Calculated properties

Ba2O3Sr (Immm), hole transport by r2SCAN+SOC -> thermopower S with 1e+18 carriers/cm³ at 600 K 759 μV/K, thermopower S with 1e+19 carriers/cm³ at 600 K 561 μV/K, thermopower S with 1e+20 carriers/cm³ at 600 K 363 μV/K, thermopower S with 1e+21 carriers/cm³ at 600 K 165 μV/K
PbTeO3 (P41), interstitial O, in the growth that favours it most by r2SCAN with HSE06 band edges (remark: further charges may be stable) -> formation energy with the Fermi level at midgap 0.95 eV
FeGePdS4Sn (Pca2_1) by r2SCAN+rVV10 -> heat of formation -0.47 eV/atom
Tl3Cd8In2Te5F11 (P-4m2), carriers: holes by HSE06 with spin-orbit coupling where it matters, averaged at 300 K, over all directions -> HSE06 mean hole effective mass mh* 0.98 mₑ
Bi13O20 (I23) by DFT (r2SCAN) -> one-dimensional r.m.s. amplitude of vibration of bismuth atoms at 0 K 0.034 Å, one-dimensional r.m.s. amplitude of vibration of oxygen atoms at 0 K 0.065 Å
CrGaMoO6 (P4_2nm) by r2SCAN+U -> bandgap pressure coefficient αP -9.2 meV/GPa, theoretical dE_g/d ln V 2.03 eV, theoretical rate of change of the minimum vertical gap with the natural logarithm of volume 2.03 eV, normalized volume derivative of the magnetic moment, (V/M)(dM/dV) 0.24, bulk modulus 221 GPa
Ni6Zn2Ge (P-62m) by DFT (r2SCAN) -> ρλ figure of merit along the worst transport axis 11.2 ×10⁻¹⁶ Ω m²
AgLa4Ni (F-43m) by DFT (r2SCAN) -> heat of formation -0.19 eV/atom